Simulation summary

- Hf2 O1 Zr1 (Cc): MACE-MPA-0 (machine-learned potential) conventional cell volume (Z = 4) 280.5 Å³
- C1 Ga1 Nb1 Zr1 (P$\bar{3}$m1): PET-MAD-S 1.6 (machine-learned potential) unit cell volume (Z = 2) 125.4 Å³, volume per atom 15.67 Å³
- B6 Ni5 Pd1 (Cm): MS0 cell volume V (Z = 2) 216.3 Å³
- Bi1 Sn4 (R$\bar{3}$m): DFT (r2SCAN) volume of the conventional unit cell (hexagonal axes, Z = 3) 446.4 Å³, volume per atom 29.76 Å³
- Cu2 In1 Sn1 (P$\bar{6}$m2): DFT-PBEsol unit cell volume 72.65 Å³, number of atoms in the cell 4
- Ni1 Sn1 Th1 (F$\bar{4}$3m): DFT (r2SCAN) cell volume (Z = 4) 282.5 Å³
- Ga6 Sn1 (P4/nbm): PET-MAD-S 1.6 (machine-learned potential) (remark: doubtful: it relaxed to a cell whose proportions differ from the given one's by over 8%) cell volume (14 atoms) 277.8 Å³
- ordered ZrVSi$_{0.25}$Ge$_{0.75}$ (I4mm): r2SCAN+SOC cell volume (24 atoms) 401.1 Å³, volume per atom 16.71 Å³
- Ge2 Te7 Y2 (C2/m): DFT-PBEsol conventional cell volume 747.8 Å³, number of formula units Z 2
- TiTaN2O (Fmmm): DFT-PBEsol volume of the unit cell 451.6 Å³, number of atoms in the cell 40
- Pb2HfTiO6 (I4/m): DFT (r2SCAN) volume of the unit cell 260.5 Å³, number of atoms in the cell 20
- half-Heusler ZrPtSn: DFT (r2SCAN) conventional cell volume (Z = 4) 259.6 Å³